| compound | space group | theory | remark | magnetic moment [μB per formula unit] |
|---|---|---|---|---|
| Fe3Al8 | C2/c | r2SCAN meta-GGA | - | 0.00 |
| tetragonal hafnium vanadium nitride HfVN₂ | P4/mmm | r2SCAN meta-GGA | not the ground state | 2.13 |
| monoclinic zirconium rhenium telluride Zr₂ReTe₆ | C2/m | r²SCAN+rVV10 | doubtful; another spin order may be lower | 1.68 |
| NdPdCd2 | Cmcm | GGA-PBE | 4f moments left out | 0.00 |
| TbPt2Al | R-3m | GGA-PBE | 4f moments left out | 0.00 |
| Ag2CrO2 | P-3m1 | HSE06 hybrid DFT | - | 2.99 |
| tetragonal manganese titanium oxide Mn₄TiO₆ | I4̄ | r²SCAN+U | - | 0.00 |
| cubic intermetallic Nb₂MoCo | Fm3̄m | DFT-LDA | another spin order may be lower | 0.85 |
| CoAl | R-3m | GGA-PBEsol | another spin order may be lower | 0.63 |
| orthorhombic potassium lead oxide K₄PbO₄ | Cmcm | r2SCAN meta-GGA | - | 0.00 |
| monoclinic rubidium magnesium cobalt chloride RbMgCoCl₅ | C2/c | r²SCAN+U+rVV10 | - | 0.00 |
| PbMn2F6 | P-31m | r²SCAN+rVV10 | other calculations of this phase find no net moment | 10.00 |
| hexagonal calcium zinc arsenide CaZn₃As₃ | P6₃/mmc | r2SCAN meta-GGA | - | 0.00 |
| orthorhombic intermetallic MoOsIr | Ama2 | r2SCAN meta-GGA | - | 0.00 |
| orthorhombic rubidium nickel arsenide Rb₂NiAs₂ | Cmcm | GGA-PBE | - | 0.00 |
| Cu8Au(BC4N4)7(CN)4 | P-42m | r2SCAN meta-GGA | - | 0.00 |
| Li4Cr5O10 | R-3m | r2SCAN meta-GGA | the magnetic order is undecided | 8.00 |
| GaAl(BO3)2 | R-3 | r2SCAN meta-GGA | - | 0.00 |
| orthorhombic CeEu₂B₂N₄ | Immm | r2SCAN meta-GGA | - | 13.46 |
| hexagonal intermetallic NaPt | P6₃/mmc | r²SCAN+rVV10 | - | 0.00 |
| hexagonal lutetium osmium germanide LuOsGe | P6̄2m | r2SCAN meta-GGA | - | 0.00 |
| rhombohedral Zr₈O₈TeSe₇ | R3 | r²SCANh | - | 0.00 |
| Pb2FeNbO6 | P4/mmm | DFT-LDA | another spin order may be lower | 3.23 |
| CdIn2Te4 | I-42m | r²SCAN+rVV10 | - | 0.00 |